Ga2Al2AsSb3 (Pmm2), Pm order | PET-OMAD-S (machine-learned potential) | ΔE vs. Pmm2 order 1.009 meV per atom